Simulation summary

In3Te4I (C2, No. 5), light: sun, lifetime: 1, gap: HSE06, bands: semilocal | a photovoltaic cell's simulation (drift-diffusion, with HSE06's gap and AMSET on r2SCAN's bands) | solar-to-electric conversion efficiency 18.0 % | Voc under sunlight 0.80 V | Isc per watt of incident sunlight 286 mA/W | FF under sunlight 78 %
Zn3In4Te9 (C2), light: sun, lifetime: 1, gap: HSE06, bands: semilocal | a photovoltaic cell's simulation (drift-diffusion, with HSE06's gap and AMSET on r2SCAN's bands) | solar-to-electric conversion efficiency 18.3 % | Voc under sunlight 0.75 V | Isc per watt of incident sunlight 317 mA/W | FF under sunlight 77 %